Simulation summary

formula, space group, functional, result
SrCuO2, Cmcm, r²SCANh, magnetic moment 0.00 μB/formula unit
Sc4Te4Se, C2/m, r²SCAN+rVV10, total spin moment 0.00 μB/formula unit